Computed values

Compound; Symmetry; Functional; Unit cell volume (Z = 2) [Å³]
lead cadmium sulfide Pb2CdS3; P-3m1; PET-MAD-S 1.6 (machine-learned potential); 292.7